C12H16Cl2MnN2O3 in P-1 was studied in r²SCAN+rVV10, where its E_form equals -0.38 eV per atom.

cubic antiperovskite Ca3SbN was studied in r2SCAN, where its E_form equals -1.30 eV per atom.